Simulation summary

With DFT (r2SCAN), we obtain for cubic perovskite cesium cadmium fluoride a unit cell volume (Z = 1) of 90.39 Å³ and a volume per atom of 18.08 Å³.